Computed values

Compound  Symmetry  Theory  Remark  Result
Ag3In2(PO4)3  C2/c  r²SCAN+rVV10  -  unit-cell volume 970.4 Å³; number of atoms in the cell 80
orthorhombic CsPbBr3  Pnma  rVV10  it relaxed far from the starting structure  cell volume (Z = 4) 796.0 Å³; volume per atom 39.80 Å³
ZrNb3Os  R3m  PET-OMat-S (machine-learned potential)  -  unit cell volume (hexagonal axes, Z = 3) 268.9 Å³
SrMgInAl2  Imm2  TPSS  -  cell volume 247.9 Å³; number of atoms in the cell 10
MgNiO2  P4/mmm  BLYP  -  unit cell volume 38.82 Å³; number of atoms in the cell 4
rhombohedral silver fulminate (AgNCO)  -  r²SCAN+D3(BJ)  -  unit cell volume (hexagonal axes, Z = 18) 1149 Å³; volume per atom 15.95 Å³
Mn8B3C  P422  r²SCAN  -  volume of the unit cell (Z = 1) 101.6 Å³
Cu3AsS4  P-43m  PET-MAD-S 1.6 (machine-learned potential)  -  volume of the conventional unit cell 180.1 Å³; number of formula units Z 1
HfNbSe3Te  P3m1  r²SCAN+rVV10  -  cell volume V 149.5 Å³; number of atoms in the cell 6
RbAgS  P-6m2  SCAN+rVV10  -  unit cell volume 79.15 Å³; number of formula units Z 1
Pt3Mg  Pm-3m  GGA-PBEsol  -  unit cell volume (Z = 1) 59.77 Å³; volume per atom 14.94 Å³
Sn2GeSiO8  Cmmm  SevenNet-l3i5+D3(BJ) (machine-learned potential)  -  unit cell volume 251.3 Å³; number of formula units Z 2
BaSiSe3  C2/m  GGA-PBEsol  -  conventional cell volume (Z = 4) 553.9 Å³
MgZrF6  Fm-3m  HSE06  -  unit cell volume 509.4 Å³; number of formula units Z 4; volume per atom 15.92 Å³
Mn2FeN3  Cmcm  r²SCAN  -  volume of the unit cell (24 atoms) 253.0 Å³
LiFe2Ir2P12  C2/m  r²SCAN  -  cell volume V 492.3 Å³; number of formula units Z 2
Cd2HgZnTe4  P3m1  GGA-PBEsol  -  volume of the unit cell 261.4 Å³; number of formula units Z 1
K3CaNp2O9  P-3m1  r²SCAN  -  cell volume (Z = 1) 233.2 Å³
InGa3Sb4  P-43m  LDA  -  unit cell volume 234.1 Å³; number of atoms in the cell 8
Mg3IrGa3Ge2  P-62m  rVV10  -  unit cell volume 168.4 Å³; number of formula units Z 1
SrV10O15  Cmce  GGA-PBEsol  -  cell volume 1013 Å³; number of formula units Z 4; volume per atom 9.736 Å³
TlHg2F3  P4/nmm  GGA-PBE  -  cell volume V (Z = 2) 261.5 Å³
Eu4BiI5  C2/m  r²SCAN+rVV10  -  unit-cell volume (Z = 2) 834.2 Å³
WMoSe3Te  P3m1  LDA  -  unit cell volume 122.4 Å³; number of formula units Z 1